DFT results

Mg2RuInGa2 (space group C2/m) by PBEsol+DMFT → electronic heat capacity coefficient γ 5.796 mJ/(mol K²)
ZrNbSi (space group Ima2), on the lattice of ZrWSi by PBEsol+DMFT → electronic heat capacity coefficient γ 4.440 mJ/(mol K²)
PrFeGe2 (space group Cmcm) by PBEsol+DMFT → electronic heat capacity coefficient γ 7.696 mJ/(mol K²)
Ti6O (space group P-31m), -3.6% (11-20) biaxial strain, out-of-plane dimension fixed by PBEsol+DMFT → electronic heat capacity coefficient γ 13.937 mJ/(mol K²)
RhNi6Ag (space group P4/mmm), on the lattice of RhNi6Cu by PBEsol+DMFT → electronic heat capacity coefficient γ 64.816 mJ/(mol K²)
SrNbO3 (space group R-3c) by PBEsol+DMFT → electronic heat capacity coefficient γ 4.220 mJ/(mol K²)
CoPt2 (space group Cmcm) by PBEsol+DMFT → electronic heat capacity coefficient γ 43.65 mJ/(mol K²)
ordered MoGe0.5Si1.5 (space group P4/nmm) by PBEsol+DMFT → electronic heat capacity coefficient γ 0.522 mJ/(mol K²)